According to DFT-HSE06, triclinic Ag2S3SeSiSr (P1, no. 1) has a calculated VBM–CBM gap of 1.53 eV.